PET-OMat-S (machine-learned potential) gives LaAgCdAs2 (space group P3m1) an elastic stiffness coefficient c<sub>44</sub> of 16.15 GPa, a Poisson's ratio from the Hill-averaged bulk and shear moduli of 0.314, an aggregate compressional wave velocity V<sub>P</sub> of 3.755 km s⁻¹, a polycrystalline shear wave velocity of 1.955 km s⁻¹ and an elastic Debye temperature θ<sub>D</sub> of 223.6 K.